DFT results

At the r2SCAN+rVV10 level, NaPt2Se3 (R-3m, No. 166) shows a conventional cell volume (hexagonal axes, Z = 6) of 808.6 Å³. At the PBE+D3(BJ) level, ReSTe (R3m, No. 160) shows a unit cell volume (hexagonal axes) of 174.9 Å³ and a number of atoms in the cell of 9. According to r2SCAN, B2 cobalt aluminide (Pm-3m, No. 221) has a volume of the conventional unit cell (2 atoms) of 22.65 Å³ and a volume per atom of 11.32 Å³. At the r2SCAN level, MgLaCu2Ge2 (P-3m1) shows a unit cell volume of 110.8 Å³, a number of formula units Z of 1 and a volume per atom of 18.47 Å³.